Calculated properties

Crystal  Space group  Functional  Result
MoCrMn4  #216  r²SCAN + SOC  orbital moment μL of Cr for b-axis magnetisation -0.026 Bohr magnetons
FeRh6Cu  #123  r²SCAN + SOC  orbital moment per Cu atom (M ∥ a) 0.004 Bohr magnetons
La2MnN3  #71  r²SCAN + SOC  orbital magnetic moment of manganese with spins along [1 −0.02 0] -0.010 Bohr magnetons
Cr2NiIr2  #12  r²SCAN + SOC  orbital magnetic moment of chromium with spins along [0.60 0 1] 0.038 Bohr magnetons; Cr orbital magnetic moment (spin quantization axis along [2 0 −1]) 0.043 Bohr magnetons
Sc2ZrFe  Imm2  r²SCAN + SOC  orbital moment per Zr atom (M ∥ a) -0.006 Bohr magnetons
Gd2PoS2  #164  r²SCAN + SOC  orbital moment per Gd atom (M ∥ a) 0.022 Bohr magnetons
Fe3Ni2Pd3  #47  r²SCAN + SOC  orbital moment μL of Ni for b-axis magnetisation 0.051 Bohr magnetons
Hf4CoNi  I422  r²SCAN + SOC  m_orb(Hf) for M ∥ c 0.000 Bohr magnetons; m_orb(Co) for M ∥ c 0.060 Bohr magnetons; m_orb(Ni) for M ∥ c 0.016 Bohr magnetons; orbital moment per Hf atom (M ∥ a) -0.003 Bohr magnetons; orbital moment per Ni atom (M ∥ a) 0.007 Bohr magnetons
NbFe4Al  #216  r²SCAN + SOC  orbital moment per Nb atom (M ∥ a) -0.021 Bohr magnetons; orbital moment per Fe atom (M ∥ a) 0.040 Bohr magnetons
V2CoPt  #123  r²SCAN + SOC  m_orb(V) for M ∥ c -0.005 Bohr magnetons; m_orb(Co) for M ∥ c 0.053 Bohr magnetons; m_orb(Pt) for M ∥ c 0.004 Bohr magnetons; V orbital magnetic moment (spin quantization axis along [110]) -0.001 Bohr magnetons; Co orbital magnetic moment (spin quantization axis along [110]) 0.040 Bohr magnetons; Pt orbital magnetic moment (spin quantization axis along [110]) 0.011 Bohr magnetons
CrWF6  R-3  r²SCAN + SOC  m_orb(Cr) for M ∥ c -0.016 Bohr magnetons; m_orb(W) for M ∥ c -0.258 Bohr magnetons; m_orb(F) for M ∥ c 0.004 Bohr magnetons; orbital moment per Cr atom (M ∥ a) -0.014 Bohr magnetons; orbital moment per W atom (M ∥ a) -0.268 Bohr magnetons; orbital moment per F atom (M ∥ a) 0.004 Bohr magnetons
KMgMoCl6  #163  r²SCAN + SOC  m_orb(Mo) for M ∥ c -0.055 Bohr magnetons; Mo orbital magnetic moment (spin quantization axis along [1 −1 0]) -0.056 Bohr magnetons
V2RuRh3  P2/m  r²SCAN + SOC  orbital moment μL of V for b-axis magnetisation -0.001 Bohr magnetons
NbCoRhCu  F-43m  r²SCAN + SOC  m_orb(Co) for M ∥ c 0.049 Bohr magnetons; orbital moment per Co atom (M ∥ a) 0.046 Bohr magnetons
Hf2Mn2In  #65  r²SCAN + SOC  orbital moment μL of Mn for b-axis magnetisation -0.022 Bohr magnetons; orbital moment per Mn atom (M ∥ a) -0.015 Bohr magnetons
Mg4MnAu5  P4/mmm  r²SCAN + SOC  orbital moment per Mn atom (M ∥ a) -0.022 Bohr magnetons
MnNb(PO4)2  P21/m  r²SCAN + SOC  orbital magnetic moment of niobium with spins along [1 0 −0.54] -0.053 Bohr magnetons; orbital magnetic moment of niobium with spins along [1 0 0.45] -0.017 Bohr magnetons
La2Co3Sn  #166  r²SCAN + SOC  m_orb(La) for M ∥ c -0.004 Bohr magnetons; m_orb(Co) for M ∥ c 0.088 Bohr magnetons; orbital moment per Co atom (M ∥ a) 0.092 Bohr magnetons
CoRh4ZnGa2  #123  r²SCAN + SOC  m_orb(Co) for M ∥ c 0.087 Bohr magnetons; orbital moment per Co atom (M ∥ a) 0.089 Bohr magnetons
NaTlMoBr6  P-31c  r²SCAN + SOC  m_orb(Br) for M ∥ c 0.005 Bohr magnetons
TiMnCoPt  F-43m  r²SCAN + SOC  orbital moment per Mn atom (M ∥ a) 0.017 Bohr magnetons; orbital moment per Co atom (M ∥ a) 0.037 Bohr magnetons; orbital moment per Pt atom (M ∥ a) 0.057 Bohr magnetons
Y2CoIrAl  #44  r²SCAN + SOC  m_orb(Co) for M ∥ c 0.066 Bohr magnetons; orbital moment μL of Co for b-axis magnetisation 0.094 Bohr magnetons
Mg6CrS8  #225  r²SCAN + SOC  orbital moment per Cr atom (M ∥ a) -0.032 Bohr magnetons
Y3ScFe8  R3m  r²SCAN + SOC  orbital moment per Sc atom (M ∥ a) -0.003 Bohr magnetons
V3Ni4Si4  #71  r²SCAN + SOC  orbital moment μL of Ni for b-axis magnetisation 0.006 Bohr magnetons
V6FeSi  Pm-3  r²SCAN + SOC  orbital moment per Fe atom (M ∥ a) 0.021 Bohr magnetons
MnAu6Al  I4/mmm  r²SCAN + SOC  orbital moment per Al atom (M ∥ a) 0.000 Bohr magnetons
Nb2CrIr9  #123  r²SCAN + SOC  m_orb(Cr) for M ∥ c 0.053 Bohr magnetons; orbital moment per Cr atom (M ∥ a) 0.031 Bohr magnetons
NiRh2B  #62  r²SCAN + SOC  m_orb(Ni) for M ∥ c 0.067 Bohr magnetons; orbital moment per Ni atom (M ∥ a) 0.066 Bohr magnetons
HfCr2Ga4  #139  r²SCAN + SOC  orbital moment per Cr atom (M ∥ a) -0.010 Bohr magnetons
AgInCr4Se8  #216  r²SCAN + SOC  orbital moment per Ag atom (M ∥ a) 0.004 Bohr magnetons; orbital moment per Cr atom (M ∥ a) -0.005 Bohr magnetons
Zr2FeGa3  #194  r²SCAN + SOC  orbital moment per Fe atom (M ∥ a) 0.058 Bohr magnetons